Simulation summary

Task: estimate the r2SCAN meta-GGA result for Sc3Ni2Si4 in C2/m, #12.
Answer: DOS(E_F) 0.39 per eV per atom

Task: estimate the r2SCAN meta-GGA result for Y2Cu2In3 in C2/m.
Answer: DOS(E_F) 0.35 per eV per atom

Q: What does r2SCAN meta-GGA give for Sc4Nb2In3N3 in C2/c, #15?
A: The DOS(E_F) is 0.24 per eV per atom.

Q: What does r2SCAN meta-GGA give for V12Pt3Al in Pmmm?
A: The DOS(E_F) is 0.96 per eV per atom.

Q: What does r2SCAN meta-GGA give for Li3MnZr2Se6 in C2/m?
A: The DOS(E_F) is 0.26 per eV per atom.

Task: estimate the r2SCAN meta-GGA result for Ca2Ir2P in C2/c.
Answer: DOS(E_F) 0.29 per eV per atom

Q: What does r2SCAN meta-GGA give for Ta2NbFe8Ga in P3m1, #156?
A: The DOS(E_F) is 0.66 per eV per atom.

Task: estimate the r2SCAN meta-GGA result for LaPtGe in Imm2, #44.
Answer: DOS(E_F) 0.37 per eV per atom